Calculated properties

formula	symmetry	system	functional	remark	result
Ta$_{6}$CrRh	I4/mmm	-	DFT (r2SCAN)	-	hull distance 59 meV per atom; cohesive energy 7.21 eV/atom; DOS at the Fermi level 0.59 per eV per atom; unrenormalized Sommerfeld coefficient γ$_{0}$ 11.12 mJ/(mol K²); crystal density 15.47 g/cc; formation energy with SOC -0.135 eV/atom
CaHf2ZrN4	Imma	-	DFT (r2SCAN)	-	hull distance 30 meV per atom; cohesive energy 6.82 eV/atom; DOS at the Fermi level 0.20 per eV per atom; unrenormalized Sommerfeld coefficient γ$_{0}$ 3.84 mJ/(mol K²); crystal density 9.23 g/cc; formation energy with SOC -1.862 eV/atom
HfNi$_{2}$Zn	P6$_{3}$/mmc	-	DFT (r2SCAN)	-	hull distance 0.0 meV per atom; cohesive energy 4.72 eV/atom; DOS at the Fermi level 0.56 per eV per atom; unrenormalized Sommerfeld coefficient γ$_{0}$ 5.28 mJ/(mol K²); crystal density 10.7 g/cc; formation energy with SOC -0.439 eV/atom
Sc$_{2}$BiTe	Pbcm	-	r²SCAN+rVV10, quasi-harmonic to first order, at constant pressure, with the electrons' part, if any	-	C$_{P}$ (r²SCAN, T = 300 K) 98.4 J/(mol K)
glassy Se-Sb-Ag (45 at.% Sb and 5 at.% Ag, balance Se)	-	-	r²SCAN+rVV10	a learned potential made the glass	phonon entropy at room temperature 5.53 k_B per atom; phonon zero-point energy 20.9 meV per atom
Cu$_{3}$Si	I4/mmm	-	PET-MAD, harmonic, at constant volume, on a structure that the potential relaxed and DFT didn't	-	lattice specific heat C$_{v}$ at 298 K (harmonic phonons, ML potential) 92.4 J/(mol K)
Cr$_{6}$CoNi	P$\bar{6}$m2	-	PBEsol+DMFT	-	Sommerfeld coefficient γ 35.040 mJ/(mol K²)
SrCuOSe	P6$_{3}$mc	-	DFT (r2SCAN)	-	hull distance 104 meV per atom; cohesive energy 4.32 eV/atom; DOS at the Fermi level 0.66 per eV per atom; unrenormalized Sommerfeld coefficient γ$_{0}$ 6.20 mJ/(mol K²); crystal density 5.17 g/cc
Ag$_{2}$In$_{3}$	P$\bar{3}$m1	-	DFT (r2SCAN)	-	hull distance 60 meV per atom; cohesive energy 2.59 eV/atom; DOS at the Fermi level 0.33 per eV per atom; unrenormalized Sommerfeld coefficient γ$_{0}$ 3.95 mJ/(mol K²); crystal density 8.13 g/cc
Fe6GeSi	P4/mmm	-	DFT (r2SCAN)	-	Cv (T = 50 K) 34.4 J/(mol K); Cv (T = 100 K) 99.2 J/(mol K); Cv (T = 200 K) 161.6 J/(mol K); Cv (T = 298 K) 180.8 J/(mol K); Cv (T = 600 K) 194.4 J/(mol K); Cv (T = 1000 K) 197.6 J/(mol K)
AuIn$_{2}$ with 1/7 of the Au sublattice occupied by Cu and 6/14 of the In sublattice by Sb	-	-	DFT (r2SCAN)	it fails the test of stability	reaction volume change ΔV/V$_{0}$ (elements → compound) -0.0872 %; enthalpy of formation from the elements -0.1013 eV/atom; signed distance to the convex hull of competing phases (negative if stable) 0.10 eV/atom
Ce$_{2}$SmY$_{3}$N$_{6}$	C2/m	-	DFT (r2SCAN)	-	hull distance 11 meV per atom; DOS at the Fermi level 0.34 per eV per atom; unrenormalized Sommerfeld coefficient γ$_{0}$ 9.7 mJ/(mol K²); crystal density 7.00 g/cc; M$_{tot}$ (excl. Sm 4f) 0.00 μB per formula unit
AuPbSb	P63mc	-	r²SCAN+rVV10	-	hull distance 0.0 meV per atom; cohesive energy 3.30 eV/atom; DOS at the Fermi level 0.22 per eV per atom; unrenormalized Sommerfeld coefficient γ$_{0}$ 1.56 mJ/(mol K²); crystal density 10.82 g/cc; formation energy with SOC -0.031 eV/atom
SrCo$_{2}$In$_{9}$	P6/mmm	element: Sr	a learned potential, harmonic, at constant volume, without any electrons' part, on a structure that the potential relaxed and DFT didn't	-	lattice specific heat C$_{v}$ at 298 K (harmonic phonons, ML potential) 289 J/(mol K)
IrNi$_{4}$	I4/m	(110) surface, 11.9 Å thin film	PBEsol+DMFT	-	Sommerfeld coefficient γ 36.095 mJ/(mol K²)
GdAsS	Pnma	-	DFT (r2SCAN)	-	hull distance 0.0 meV per atom; cohesive energy 5.06 eV/atom; DOS at the Fermi level 0.002 per eV per atom; unrenormalized Sommerfeld coefficient γ$_{0}$ 0.012 mJ/(mol K²); crystal density 6.85 g/cc
MnCu$_{4}$S$_{5}$	I$\bar{4}$	-2% biaxial strain parallel to (001)	PBEsol+DMFT	-	Sommerfeld coefficient γ 22.08 mJ/(mol K²)
La$_{4}$RhAg$_{2}$In	R$\bar{3}$m	+1% biaxial strain parallel to (0001)	PBEsol+DMFT	-	Sommerfeld coefficient γ 11.416 mJ/(mol K²)
Y$_{3}$NiSn$_{7}$	Amm2	-	DFT (r2SCAN)	-	hull distance 43 meV per atom; cohesive energy 4.15 eV/atom; DOS at the Fermi level 0.38 per eV per atom; unrenormalized Sommerfeld coefficient γ$_{0}$ 9.9 mJ/(mol K²); crystal density 7.13 g/cc; formation energy with SOC -0.528 eV/atom
SrZrPd$_{2}$	P4/mmm	-	DFT (r2SCAN)	-	hull distance 40 meV per atom; cohesive energy 4.54 eV/atom; DOS at the Fermi level 0.59 per eV per atom; unrenormalized Sommerfeld coefficient γ$_{0}$ 5.52 mJ/(mol K²); crystal density 7.36 g/cc
SrMg2O3	Immm	-	DFT (r2SCAN)	-	phonon entropy at 50 K 5.4 J/(mol K); phonon entropy at 100 K 23.4 J/(mol K); phonon entropy at 200 K 69.6 J/(mol K); phonon entropy at 298 K 111.6 J/(mol K); phonon entropy at 600 K 202.8 J/(mol K); phonon entropy at 1000 K 276.0 J/(mol K)
CaGe(SO$_{4}$)$_{3}$	R3c	-	DFT (r2SCAN)	-	Cv (T = 50 K) 44 J/(mol K); Cv (T = 100 K) 112 J/(mol K); Cv (T = 200 K) 207 J/(mol K); Cv (T = 298 K) 269 J/(mol K); Cv (T = 600 K) 359 J/(mol K); Cv (T = 1000 K) 396 J/(mol K)
La$_{2}$Fe$_{9}$Al	Cmmm	-	DFT (r2SCAN)	-	hull distance 135 meV per atom; cohesive energy 4.40 eV/atom; DOS at the Fermi level 0.87 per eV per atom; unrenormalized Sommerfeld coefficient γ$_{0}$ 24.6 mJ/(mol K²); crystal density 7.01 g/cc
ZrMoBN	Cmcm	-	r²SCAN, harmonic	-	r2SCAN first phonon gap ω$_{top}$/ω$_{bottom}$ (no gap = 1) 1.37; zero-point energy E$_{ZP}$ from r2SCAN phonons 71.2 meV per atom; vibrational entropy S$_{vib}$ at 298 K (r2SCAN) 65.2 J/(mol K)
Bi$_{2}$CuInO$_{6}$	P$\bar{1}$	-	PET-MAD, harmonic, at constant volume, on a structure that the potential relaxed and DFT didn't	-	lattice specific heat C$_{v}$ at 298 K (harmonic phonons, ML potential) 207 J/(mol K)
LaRhIn	P-62m	-	DFT (r2SCAN)	-	mean atomic volume V$_{at}$ (T = 300 K) 23.56 Å3/atom; density ρ at room temperature 8.38 g/cc; bulk modulus without zero-point or thermal effects 90 GPa; B(0 K) 89 GPa; B(300 K) 85 GPa; isobaric heat capacity at room temperature 77.1 J/(mol K)
ScTi$_{2}$Al$_{2}$	P4/mbm	-	DFT (r2SCAN)	-	hull distance 76 meV per atom; cohesive energy 4.44 eV/atom; DOS at the Fermi level 1.20 per eV per atom; unrenormalized Sommerfeld coefficient γ$_{0}$ 14.10 mJ/(mol K²); crystal density 3.53 g/cc
Sc$_{2}$MoN	P4/nmm	-	PET-MAD, harmonic, on a structure that the potential relaxed and DFT didn't	-	first phononic band gap edge ratio from a machine-learned interatomic potential (upper/lower, 1 when there is no gap) 1; E$_{ZP}$ (ML potential) 52.4 meV per atom; harmonic lattice entropy at 298 K from ML force field phonons 89.2 J/(mol K)
amorphous Fe66Co24B10	-	-	DFT (r2SCAN)	a learned potential made the glass	phonon entropy at room temperature 3.30 k_B per atom; phonon zero-point energy 42.4 meV per atom
CaCoIn$_{6}$	P4/mmm	-	DFT (r2SCAN)	-	hull distance 76 meV per atom; cohesive energy 2.80 eV/atom; DOS at the Fermi level 0.46 per eV per atom; unrenormalized Sommerfeld coefficient γ$_{0}$ 8.64 mJ/(mol K²); crystal density 6.74 g/cc
Hf5Co8Rh2In5	I4/m	double counting: fixed, bands: r2scan, kelvin: 600	r²SCAN+DMFT at 600 K with a fixed double counting	-	minimum of the magnetic-ion character at the VBM and at the CBM (DMFT, 0 if gapless or if the gap is set by a wide band) 0.00 %; electronic heat capacity coefficient by DMFT 110 mJ/(mol K²)
Zr$_{2}$TiC	P$\bar{6}$m2	-	PBEsol+DMFT	-	Sommerfeld coefficient γ 5.880 mJ/(mol K²)